DFT results

According to r2SCAN+rVV10, AsNaSe2 (space group No. 9) has a shear modulus G of 10 GPa and a modulus of elasticity of 26 GPa.